First-principles data

orthorhombic K2TiRuO6 (Amm2)
functional: PBEsol+DMFT
electronic specific-heat coefficient γ: 6.58 mJ/(mol K²)

alpha-In(IO3)3
functional: DFT-r2SCAN
isochoric heat capacity CV at T = 50 K: 69 J/(mol K)
isochoric heat capacity CV at T = 100 K: 134 J/(mol K)
isochoric heat capacity CV at T = 200 K: 208 J/(mol K)
isochoric heat capacity CV at T = 298 K: 250 J/(mol K)
isochoric heat capacity CV at T = 600 K: 299 J/(mol K)
isochoric heat capacity CV at T = 1000 K: 315 J/(mol K)

tetragonal ordered Hf0.5Ti0.5O2 (I41/amd)
functional: PET-OMAD-S (machine-learned potential)
softest optical mode frequency at q = 0 (negative if unstable): 98.20 cm^-1
mean coefficient of linear thermal expansion at T = 300 K: 3.494 ppm/°C
heat-capacity-weighted average of the mode Grüneisen parameters at 300 K: 0.807
Cp (300 K): 56.61 J/(mol K)
entropy at 298.15 K: 60.63 J/(mol K)

Cu5O2(AsO4)2 (P-1)
functional: harmonic phonons (r2SCAN+U, with PBEsol+U's Born charges)
r2SCAN+U top-to-bottom frequency ratio of the first phonon gap (1 if gapless): 1.03
vibrational zero-point energy at the r2SCAN+U level: 68.6 meV/atom
r2SCAN+U vibrational entropy S_vib at 298 K: 350 J/(mol K)
phonon heat capacity at 298 K in the harmonic approximation (r2SCAN+U): 318 J/(mol K)

Y2MoRu3 (R-3m)
functional: DFT-r2SCAN
distance to the convex hull: 0.0 meV/atom
cohesive energy: 5.75 eV per atom
electronic DOS g(EF): 0.66 per eV per atom
unrenormalized Sommerfeld coefficient γ0: 9.36 mJ/(mol K²)
ρ: 8.78 g/cm³

monoclinic Rb2Cu3HgF12 (C2/m)
functional: DFT-r2SCAN
distance to the convex hull: 0.0 meV/atom
cohesive energy: 3.41 eV per atom
electronic DOS g(EF): 0.22 per eV per atom
unrenormalized Sommerfeld coefficient γ0: 9.4 mJ/(mol K²)
ρ: 4.92 g/cm³
formation energy per atom including spin-orbit coupling: -2.061 eV per atom

orthorhombic Sc6Ni5Cu (Cmmm)
functional: DFT-r2SCAN
distance to the convex hull: 3 meV/atom
cohesive energy: 4.71 eV per atom
electronic DOS g(EF): 0.66 per eV per atom
unrenormalized Sommerfeld coefficient γ0: 18.7 mJ/(mol K²)
ρ: 5.49 g/cm³

tetragonal Ti3Ru2Rh (P4/mmm)
functional: DFT-r2SCAN
distance to the convex hull: 7 meV/atom
cohesive energy: 6.17 eV per atom
electronic DOS g(EF): 0.52 per eV per atom
unrenormalized Sommerfeld coefficient γ0: 7.38 mJ/(mol K²)
ρ: 8.56 g/cm³